Simulation summary

[r²SCAN] intermetallic Hf3Cu2Zn7 in R-3m, No. 166: Hf 5d PDOS per atom integrated over occupied states = 3.6, centroid of the occupied Hf 5d PDOS (EF = 0) = -1.90 eV, Cu 3d PDOS per atom integrated over occupied states = 9.8, centroid of the occupied Cu 3d PDOS (EF = 0) = -3.37 eV, Zn 3d PDOS per atom integrated over occupied states = 9.9, centroid of the occupied Zn 3d PDOS (EF = 0) = -7.53 eV
[DFT-LDA] As3B4Bi3In2 in P3m1, No. 156: formation energy from the elements = 0.48 eV/atom
[r²SCAN] Rb2C2 in Pnma: Rb 4p PDOS per atom integrated over occupied states = 6.0, centre of gravity of the occupied Rb 4p states with respect to the top of the valence band = -10.56 eV, C 2p PDOS per atom integrated over occupied states = 3.3, centre of gravity of the occupied C 2p states with respect to the top of the valence band = -1.19 eV
[SCAN] AgCuF3 (silver copper fluoride) in Pm-3m, No. 221: DOS within ~0.2 eV of EF = 0.329 states/eV per atom
[r²SCAN] intermetallic Ba2Pd4InSn3 in P-4m2, No. 115: width of the energy range where the principal components of Re ε differ in sign = 0.00 eV, avg. Im ε_inter for λ from 800 to 2500 nm = 36
[r²SCAN] Ca3LaFe8As8 (calcium lanthanum iron arsenide) in C2/m, No. 12, (10-1) surface: surface energy σ = 0.83 J/m²
[GGA-PBEsol] CGe3Sn4 in P3m1, No. 156, +3.6% shear strain between [0001] and [1-100]: DOS within ~0.2 eV of EF = 0.267 states/eV per atom, E_strain = 2.503 meV/atom, shear component of the stress tensor = 0.892 GPa
[r2SCAN+rVV10] F2H4N2Si in C2/m, No. 12: F 2p PDOS per atom integrated over occupied states = 5.7, centre of gravity of the occupied F 2p states with respect to the top of the valence band = -3.57 eV
[r²SCAN] intermetallic HfNi3Pt4 in I4/mmm, No. 139: 400–700 nm absorption cross section per volume of a sphere in water in the small-particle limit = 12 μm²/μm³, 700–1350 nm absorption cross section per volume of a sphere in water in the small-particle limit = 4.0 μm²/μm³
[r2SCAN+rVV10] Al5C3N(0001) (P6_3/mmc) on top of WS2(0001) (P6_3/mmc): interfacial work of separation = 0.67 J/m², smallest cross-interface atomic separation = 2.65 Å, interfacial dipole = -0.72 eV
[r²SCAN] Ti3CuGa3 in C2/m: Ti 3d PDOS per atom integrated over occupied states = 2.9, centroid of the occupied Ti 3d PDOS (EF = 0) = -1.42 eV, Cu 3d PDOS per atom integrated over occupied states = 9.7, centroid of the occupied Cu 3d PDOS (EF = 0) = -3.66 eV, Ga 4s PDOS per atom integrated over occupied states = 1.1, centroid of the occupied Ga 4s PDOS (EF = 0) = -6.92 eV
[r²SCAN] Sc2Fe3Al in R-3m: formation energy from the elements = -0.25 eV/atom
[r²SCAN] Ag2GaAlO4 (silver gallium aluminum oxide) in P-3m1, No. 164: phonon cutoff frequency = 792 cm-1, frequency of the uppermost LO branch as q → 0 = 792 cm-1, average phonon frequency = 356 cm-1, Debye temperature from the mean phonon frequency = 683 K, maximum phonon gap width Δω_max = 0 cm-1, ZPE = 66.2 meV/atom
[r²SCAN] intermetallic NdAgPb in P6_3mc, No. 186, (0001) surface, outermost layer Nd, subsurface Pb: electron work function = 2.91 eV
[r²SCAN] Ti12Mn12N5 (titanium manganese nitride) in F-43m, No. 216 (remark: the magnetic order is undecided): magnetic moment = 0.26 μB/atom
[r²SCAN] Sr3RhN3 (strontium rhodium nitride) in P6_3/m, No. 176: electric field gradient Vzz at Sr = 10.6 ×10²¹ V/m², asymmetry parameter of the electric field gradient at Sr = 0.37, Sr quadrupolar coupling constant CQ (absolute value) = 78.2 MHz, highest-frequency Sr NQR line = 12.9 MHz, electric field gradient Vzz at Rh = -15.0 ×10²¹ V/m², asymmetry parameter of the electric field gradient at Rh = 0.00